Computed values

[DFT-HSE06] Rh-Ag-In compound Rh2AgIn in P4/mmm: unit-cell volume = 64.05 Å³, number of atoms in the cell = 4, volume per atom = 16.01 Å³
[DFT-r2SCAN] YNiAl3 in Pnma: unit-cell volume = 347.0 Å³, number of atoms in the cell = 20, volume per atom = 17.35 Å³
[DFT-PBEsol] Be3Cd3S5Se in Cm: unit-cell volume (Z = 2) = 471.7 Å³
[optB88-vdW] rock-salt stannous selenide: unit-cell volume (8 atoms) = 231.8 Å³
[DFT-HSE06] Mg-Pt-Rh-Cu compound Mg2PtRhCu4 in I4/mmm: unit-cell volume (Z = 2) = 218.4 Å³, volume per atom = 13.65 Å³
[MACE-MPA-0 (machine-learned potential)] yttrium orthotantalate in P-4m2: unit-cell volume (Z = 1) = 70.08 Å³
[DFT (LDA)] WSeTe in R3m: unit-cell volume (hexagonal axes) = 195.4 Å³, number of atoms in the cell = 9, volume per atom = 21.71 Å³
[DFT-r2SCAN] Y-Pd-Sn compound Y2Pd3Sn5 in Cmc21: unit-cell volume (40 atoms) = 878.0 Å³
[DFT-PBEsol] L12 AlZr3: unit-cell volume (4 atoms) = 81.12 Å³
[SevenNet-0+D3(BJ) (machine-learned potential)] ordered Rb0.5Li0.5BiO3 in R32: unit-cell volume (hexagonal axes) = 430.1 Å³, number of atoms in the cell = 30, volume per atom = 14.34 Å³
[r2SCAN+D4] tantalum telluride (Ta2Te3) in C2/m: unit-cell volume (Z = 4) = 536.8 Å³
[DFT-PBE] barium zirconium rhodium arsenide (BaZrRh5As2) in P4/mmm: unit-cell volume = 168.3 Å³, number of atoms in the cell = 9
[DFT (LDA)] mercury arsenide (HgAs2) in P-3m1: unit-cell volume = 64.51 Å³, number of formula units Z = 1
[CAM-B3LYP+SOC] magnesium mercury oxide (Mg2HgO3) in C2/m: unit-cell volume (12 atoms) = 141.1 Å³
[SevenNet-l3i5 (machine-learned potential)] zirconium tantalum carbide (ZrTaC) in R3m: unit-cell volume (hexagonal axes) = 141.0 Å³, number of atoms in the cell = 9
[MACE-MPA-0 (machine-learned potential)] lithium tantalum niobium oxide (Li2TaNbO6) in Amm2: unit-cell volume = 293.9 Å³, number of formula units Z = 2
[DFT-PBEsol] Sc-Au-Cu compound Sc4AuCu3 in P4/mmm: unit-cell volume (8 atoms) = 137.4 Å³, volume per atom = 17.17 Å³
[DFT-PBEsol] Ba2STe in R3m: unit-cell volume (hexagonal axes) = 438.9 Å³, number of formula units Z = 3, volume per atom = 36.58 Å³
[GFN1-xTB (tight binding)] PtS2 in Pa-3: unit-cell volume = 213.5 Å³, number of formula units Z = 4, volume per atom = 17.79 Å³
[PET-OMat-S (machine-learned potential)] chromium vanadium telluride (Cr2VTe4) in C2/m: unit-cell volume = 341.7 Å³, number of atoms in the cell = 14, volume per atom = 24.41 Å³
[LAK] ZrTiW4 in F-43m: unit-cell volume = 436.2 Å³, number of formula units Z = 4
[DFT-r2SCAN] HfZrC2 in P63/mmc: unit-cell volume = 102.0 Å³, number of formula units Z = 2, volume per atom = 12.75 Å³
[r2SCAN+rVV10] hafnium zirconium tin telluride (HfZrSnTe6) in P3m1: unit-cell volume (9 atoms) = 285.9 Å³
[DFT-r2SCAN] Mo-Ir-Rh-Ni compound Mo4IrRhNi2 in P4/mmm: unit-cell volume = 110.5 Å³, number of atoms in the cell = 8
[DFT-r2SCAN] Zn4SSe3 in Pmm2: unit-cell volume = 175.2 Å³, number of atoms in the cell = 8
[r2SCAN+rVV10] rock-salt scandium monophosphide: unit-cell volume = 149.3 Å³, number of atoms in the cell = 8
[DFT-PBEsol] CaKCO3F in P-6m2: unit-cell volume (Z = 1) = 99.18 Å³
[DFT-r2SCAN] Ni-Co compound NiCo3 in Pm-3m: unit-cell volume = 42.76 Å³, number of formula units Z = 1
[DFT-r2SCAN] yttrium tungsten carbide (YWC2) in Pnma: unit-cell volume = 208.3 Å³, number of formula units Z = 4
[MACE-MPA-0 (a learned potential that was trained on PBE), at its own relaxed structure and not DFT's] orthorhombic arsenic anhydride: unit-cell volume = 362.6 Å³, number of formula units Z = 4
[MACE-MPA-0 (machine-learned potential)] Ba-Au compound BaAu2 in P6/mmm: unit-cell volume = 88.69 Å³, number of atoms in the cell = 3, volume per atom = 29.56 Å³
[PET-MAD-S 1.6+D3(BJ) (machine-learned potential)] MgAg2GeS4 in Ama2: unit-cell volume (32 atoms) = 704.4 Å³